Simulation summary

At the r²SCAN+rVV10 level, K₃Cu₄S₄ (space group C2/m, No. 12) shows a unit-cell volume of 453.9 Å³ and a number of formula units Z of 2. At the PBEsol level, ordered Y₂Se₀.₅Te₂.₅ (space group C2/m, No. 12) shows a cell volume of 642.2 Å³ and a number of atoms in the cell of 20. According to r2SCAN, LiRhF4 (space group P21/c) has a cell volume V of 131.2 Å³ and a number of formula units Z of 2. At the r²SCAN+U level, Cr₂PaSbO₈ (space group I4̄m2, No. 119) shows a conventional cell volume of 320.4 Å³ and a number of atoms in the cell of 24. At the HSE06 level, ordered CsMg₀.₅Cd₀.₅Br₃ (space group Fm3̄m, No. 225) shows a cell volume of 1319 Å³, a number of atoms in the cell of 40 and a volume per atom of 32.98 Å³. At the rVV10 level, Sc₂SiGeSe₆ (space group R3, No. 146) shows a unit cell volume (hexagonal axes) of 756.1 Å³ and a number of formula units Z of 3. At the PBEsol level, In (space group Im-3m) shows a cell volume V of 51.52 Å³ and a number of atoms in the cell of 2. At the PET-OMAD-S (machine-learned potential) level, NbPd₂ (space group I4/mmm, No. 139) shows a unit-cell volume (Z = 2) of 93.36 Å³. At the PBE+D4 level, zinc-blende BP (space group F-43m) shows a volume of the conventional unit cell of 91.23 Å³ and a number of formula units Z of 4. At the r2SCAN level, Mn₅WO₁₂ (space group Cmmm, No. 65) shows a conventional cell volume (36 atoms) of 355.3 Å³. At the PBEsol level, SrCdSnH₂ (space group P3m1, No. 156) shows a conventional cell volume (5 atoms) of 92.00 Å³. According to LDA, WC-type ZrSe (space group P-6m2) has a volume of the unit cell (Z = 1) of 38.24 Å³. According to HSE06, V₃Au₅ (space group Amm2, No. 38) (remark: doubtful) has a unit cell volume (16 atoms) of 276.4 Å³. According to r2SCAN, YScInN₃ (space group I4mm, No. 107) has a unit-cell volume of 156.3 Å³ and a number of atoms in the cell of 12. At the r2SCAN level, Sc₈Ag (space group I4/mmm, No. 139) shows a unit-cell volume of 427.7 Å³ and a number of atoms in the cell of 18. At the r²SCAN+rVV10 level, La5Te4I (space group R-3m) shows a conventional cell volume (hexagonal axes, Z = 3) of 1011 Å³ and a volume per atom of 33.69 Å³. At the r2SCAN level, wurtzite BeSe shows a cell volume V of 68.88 Å³, a number of atoms in the cell of 4 and a volume per atom of 17.22 Å³. According to PET-MAD-S 1.6 (machine-learned potential), TaNbSe5 (space group P2/m) has a volume of the unit cell (14 atoms) of 426.5 Å³. At the LDA level, KBe₂BO₃F₂ (space group R32, No. 155) shows a conventional cell volume (hexagonal axes) of 290.7 Å³, a number of atoms in the cell of 27 and a volume per atom of 10.77 Å³. At the HSE06 level, Ni₁₂AlP₃ (space group P4/mmm, No. 123) shows a unit-cell volume of 166.4 Å³ and a number of formula units Z of 1. At the HSE06 level, Nb₄CoIr₃ (space group I4/mmm, No. 139) shows a volume of the conventional unit cell of 243.8 Å³, a number of atoms in the cell of 16 and a volume per atom of 15.24 Å³. According to PBEsol, Cr₂NiB₂ (space group Immm, No. 71) has a cell volume of 85.97 Å³, a number of formula units Z of 2 and a volume per atom of 8.597 Å³. At the PET-MAD-S 1.6+D3(BJ) (machine-learned potential) level, ordered AlP₀.₄As₀.₆ (space group I4̄m2, No. 119) shows a volume of the conventional unit cell of 432.3 Å³, a number of atoms in the cell of 20 and a volume per atom of 21.62 Å³. According to r2SCAN, Ca₄Ni₇Ge₆ (space group Im3̄m, No. 229) has a conventional cell volume of 552.5 Å³, a number of atoms in the cell of 34 and a volume per atom of 16.25 Å³.